First-principles data

Crystal, Symmetry, Case, Theory, ⟨δ⟩ relative to Ir metal [mm/s]
FeRh₂Ir₅, I4/mmm, 193Ir Mössbauer spectroscopy, r²SCAN, 0.41